Computed values

NaLaRuH6 (space group F-43m), +2.25% shear strain between [001] and [110] by r2SCAN meta-GGA => mean distance to the nearest neighbour 1.895 Å, shortest distance from Na to its first shell of neighbours 2.554 Å, longest distance from Na to its first shell of neighbours 2.610 Å